- tetragonal magnesium tin nitride (MgSnN2) (I-42d): r2SCAN shifted to the HSE06 gap n(E ⊥ c) at 589 nm 2.52, index of refraction along c at a wavelength of 589 nm 2.55
- tetragonal bismuth(III) oxide (Bi2O3) (P42/n): r2SCAN meta-GGA net magnetic moment μ 0.0 μB per atom
- orthorhombic ordered Ba0.5Sr0.5In (Pmm2): r2SCAN meta-GGA cell volume per atom 35 Å³ per atom
- trigonal Ru2BiO6 (P-31m), neutral Ru vacancy, 27-atom cell, chemical potentials of the pure elements: SevenNet-0 (machine-learned potential) E_f 2.9 eV